At the DFT-r2SCAN level, HfMnRh2 (Fm-3m) shows a volume of 15.6 Å³ per atom.
According to DFT-r2SCAN, Ta5W (Cmmm) has a volume of 17.6 Å³ per atom.
According to SevenNet-0+D3(BJ) (machine-learned potential), rhombohedral Ga2PbBr6 (R3, #146) has a volume of 32.6 Å³ per atom.
At the DFT-PBEsol level, trigonal HgZn5S3Se3 (P3m1, #156) shows a volume of 21.7 Å³ per atom.